r2SCAN+U predicts that K3FeO4 (potassium ferrate(V)) [No. 62] has a volume of the conventional unit cell (Z = 4) of 537.6 Å³. DFT-r2SCAN predicts that Pt5Si3 [No. 69] has a volume of the conventional unit cell (Z = 8) of 1007 Å³. TM predicts that MnAl (manganese aluminum) [No. 221] has a volume of the conventional unit cell of 24.88 Å³ and a number of formula units Z of 1. DFT-PBEsol predicts that hcp gold [No. 194] has a volume of the conventional unit cell of 34.20 Å³, a number of atoms in the cell of 2 and a volume per atom of 17.10 Å³. MACE-MPA-0 (machine-learned potential) gives In3PAsSb [No. 6] a volume of the conventional unit cell of 367.6 Å³ and a number of formula units Z of 2. PBE0 gives SrHgHf7O16 [No. 146] a volume of the conventional unit cell (hexagonal axes, 75 atoms) of 933.0 Å³ and a volume per atom of 12.44 Å³. DFT-r2SCAN gives NbCo7 [Fm-3m] a volume of the conventional unit cell of 369.0 Å³, a number of atoms in the cell of 32 and a volume per atom of 11.53 Å³. DFT-HSE06 predicts that LaY3Sc4O12 [No. 6] has a volume of the conventional unit cell of 249.4 Å³ and a number of atoms in the cell of 20. DFT-PBEsol predicts that In2BiTe [No. 166] has a volume of the conventional unit cell (hexagonal axes, Z = 3) of 353.6 Å³ and a volume per atom of 29.46 Å³. WC predicts that BiAlO3 [No. 25] has a volume of the conventional unit cell (Z = 1) of 61.02 Å³ and a volume per atom of 12.20 Å³. rVV10 predicts that RhGa3 [No. 136] has a volume of the conventional unit cell (16 atoms) of 296.2 Å³. DFT-HSE06 gives Cd3ZnS3Te [No. 1] a volume of the conventional unit cell (8 atoms) of 210.5 Å³ and a volume per atom of 26.31 Å³. PET-OMat-S (machine-learned potential) gives LuScB2O6 [No. 148] a volume of the conventional unit cell (hexagonal axes, 30 atoms) of 323.8 Å³ and a volume per atom of 10.79 Å³. PET-MAD-S 1.6 (machine-learned potential) gives SrCuSF [P4/nmm] a volume of the conventional unit cell (Z = 2) of 134.3 Å³. rev-vdW-DF2 gives half-Heusler ScPtSb a volume of the conventional unit cell of 257.0 Å³ and a number of atoms in the cell of 12. r2SCAN+rVV10 gives C11H10ClCuN3O2 [No. 2] a volume of the conventional unit cell of 551.0 Å³ and a number of atoms in the cell of 56. DFT-r2SCAN predicts that YCo4B [P6/mmm] has a volume of the conventional unit cell (Z = 2) of 147.8 Å³. DFT-PBEsol gives La3SnO [No. 221] a volume of the conventional unit cell of 124.2 Å³ and a number of atoms in the cell of 5. SCAN predicts that WMoSi2 [No. 187] has a volume of the conventional unit cell of 58.40 Å³ and a number of atoms in the cell of 4. DFT-PBEsol gives Sc2SbSe [No. 166] a volume of the conventional unit cell (hexagonal axes, Z = 3) of 263.4 Å³. DFT-PBEsol predicts that Hf5Te [No. 12] has a volume of the conventional unit cell of 257.7 Å³, a number of formula units Z of 2 and a volume per atom of 21.47 Å³. r2SCAN+rVV10 gives PbNiBr6 [No. 84] a volume of the conventional unit cell of 456.6 Å³ and a number of formula units Z of 2. DFT-r2SCAN predicts that CsK2Sc(PO4)2 [No. 164] has a volume of the conventional unit cell (Z = 1) of 206.5 Å³. AM05 predicts that InN [P-6m2] has a volume of the conventional unit cell of 26.58 Å³, a number of atoms in the cell of 2 and a volume per atom of 13.29 Å³.